Formula  Functional  Remark  Result
monoclinic LaTaO₄(100)/rutile CoF₂(100) heterojunction  r2SCAN+rVV10 with HSE06 band edges  -  valence band offset (film relative to the substrate) -0.17 eV; conduction band offset (film relative to the substrate) -0.13 eV
rhombohedral KDyS₂(0001)/rhombohedral Ba₂NF(0001) heterojunction  r2SCAN+rVV10 with HSE06 band edges  4f levels left out  valence band offset (film relative to the substrate) 0.79 eV; conduction band offset (film relative to the substrate) 2.11 eV
cubic CdS(110)/cubic Bi₂Sn₂O₇(110) heterojunction  r2SCAN+rVV10 with HSE06 band edges  -  valence band offset (film relative to the substrate) 0.959 eV
tetragonal ZnSnP₂(110)/cubic InP(110) heterojunction  r2SCAN+rVV10 with HSE06 band edges  not checked against measurements  valence band offset (film relative to the substrate) 0.05 eV; conduction band offset (film relative to the substrate) 0.38 eV
Pnma Sr2Si(100) on Fm-3m YN(100)  r2SCAN+rVV10 with HSE06 band edges  -  valence band offset (film relative to the substrate) 1.48 eV; conduction band offset (film relative to the substrate) 1.21 eV
P-6m2 GaSe(0001) on R-3c NaNO3(0001)  r2SCAN+rVV10 with HSE06 band edges  -  valence band offset (film relative to the substrate) 2.80 eV; conduction band offset (film relative to the substrate) -0.552 eV
cubic Cs₂GeF₆(110)/orthorhombic LaYO₃(001) heterojunction  r2SCAN+rVV10 with HSE06 band edges  -  valence band offset (film relative to the substrate) -5.82 eV; conduction band offset (film relative to the substrate) -3.38 eV
wurtz-stannite Cu₂CdSiS₄(010)/β-FeSi₂(110) heterojunction  r2SCAN+rVV10 with HSE06 band edges  -  valence band offset (film relative to the substrate) -1.14 eV; conduction band offset (film relative to the substrate) -0.41 eV
I-42d ZnGeAs2(110) on I-42d MgSiAs2(110)  r2SCAN+rVV10 with HSE06 band edges  not checked against measurements  valence band offset (film relative to the substrate) 0.67 eV; conduction band offset (film relative to the substrate) -0.06 eV
Ia-3 Lu2O3(110) on Ama2 Sr2SnS4(010), fit 2  r2SCAN+rVV10 with HSE06 band edges  -  valence band offset (film relative to the substrate) -0.469 eV; conduction band offset (film relative to the substrate) 1.66 eV
SiC(110) (F-43m)/cubic Lu₂O₃(110) heterojunction  r2SCAN+rVV10 with HSE06 band edges  -  valence band offset (film relative to the substrate) 2.36 eV; conduction band offset (film relative to the substrate) -1.13 eV
orthorhombic OsAs₂(010)/cubic CsCl(110) heterojunction  r2SCAN+rVV10 with HSE06 band edges  -  valence band offset (film relative to the substrate) 1.29 eV; conduction band offset (film relative to the substrate) -4.05 eV
cubic NaCl(100)/tetragonal PdS(001) heterojunction  r2SCAN+rVV10 with HSE06 band edges  -  valence band offset (film relative to the substrate) -2.97 eV; conduction band offset (film relative to the substrate) 2.84 eV
hexagonal InGaO₃(0001)/hexagonal ZnO(11-20) heterojunction, lattice match 3  r2SCAN+rVV10 with HSE06 band edges  -  valence band offset (film relative to the substrate) -0.836 eV; conduction band offset (film relative to the substrate) -0.0603 eV
cubic CdSe(100)/tetragonal Cu₂HgSiTe₄(001) heterojunction  r2SCAN+rVV10 with HSE06 band edges  -  valence band offset (film relative to the substrate) -0.50 eV; conduction band offset (film relative to the substrate) 0.20 eV
cubic GaP(100)/tetragonal ZrO₂(001) heterojunction, lattice match 2  r2SCAN+rVV10 with HSE06 band edges  -  valence band offset (film relative to the substrate) 3.96 eV; conduction band offset (film relative to the substrate) 0.481 eV